First-principles data

crystal & space group & functional & unit cell volume (Z = 8) [Å³] & volume per atom [Å³] \\
\hline
tetragonal Pt₂Rh & I4₁/amd & GGA-PBEsol & 348.0 & 14.50 \\